r²SCAN gives gallium antimonide-I (-1.2% biaxial strain in the (111) plane) an E_strain of 3.448 meV atom⁻¹ and an average in-plane stress (σxx + σyy)/2 (tensile > 0) of -1.560 GPa.

SevenNet-0 (machine-learned potential) gives tetragonal NiCu6Zn in P4/mmm, No. 123 (-0.75% biaxial strain in the (001) plane) an E_strain of 0.466 meV atom⁻¹ and an average in-plane stress (σxx + σyy)/2 (tensile > 0) of -0.853 GPa.

EAM (force field) predicts that NiAu3 in P4/mmm (-1.5% biaxial strain in the (001) plane) has an E_strain of 1.875 meV atom⁻¹ and an average in-plane stress (σxx + σyy)/2 (tensile > 0) of -1.376 GPa.